DFT results

SrCu2O2 (I41/amd) | r2SCAN | crystal density: 5.61 g/cm3 | E_compound − E_competing phases: 29 meV atom⁻¹ | cohesive energy (E_coh): 4.58 eV atom⁻¹; vs measured: density 5.51 g/cm³ (single crystal, direct density measurement)
B2Ni2Sc (C2/c, no. 15) | r2SCAN | ε_2 at 3 eV excluding the intraband (Drude) term: 13 | ε_2 at 5 eV excluding the intraband (Drude) term: 7.5